First-principles data

Task: estimate the r²SCAN ΔSCF with a full core hole result for a surface of HO–Si–CH$_{2}$–Si–F dimers at an applied strain of +0.5%.
Answer: left-atom Si 2p core level shift 0.81 eV and Si(2p) core-electron binding energy shift at the right atom 1.33 eV